r²SCAN run on AgSeO3, neutral Se vacancy in a sheet, 20-atom cell, from the pure elements finished: formation energy = 4.72 eV
r²SCAN+rVV10 run on a-Si-Zr-O-N (cation ratio Si:Zr = 75:25, N/(N+O) = 0.62) (remark: a learned potential made the glass) finished: Cahill-Pohl minimum thermal conductivity at 300 K = 1.3 W/(m K), Cahill-Pohl minimum thermal conductivity at high temperature = 1.7 W/(m K), longitudinal speed of sound = 7.67 km/s, transverse speed of sound = 4.28 km/s